{"formula": "WPt2", "sg": "Immm", "case": "-1.5% uniaxial strain along [100]", "xc": "EAM (force field)", "volume [Å³ per atom]": 16}
{"formula": "Sr12BiTa7O32", "sg": "P1", "xc": "HSE06", "volume [Å³ per atom]": 16}